Calculated properties

Q: What does DFT (r2SCAN) give for BaMgAgGa₂ (Imm2)?
A: The formation energy from the elements is -0.4 eV atom⁻¹.

Task: estimate the r²SCAN+U result for ZnCrF₄ (P-1).
Answer: formation energy from the elements -2.6 eV atom⁻¹